Calculated properties

Calculations on AgGaAsCl (space group I212121) with DFT (PBE) yield a conventional cell volume (Z = 4) of 421.4 Å³ and a volume per atom of 26.34 Å³.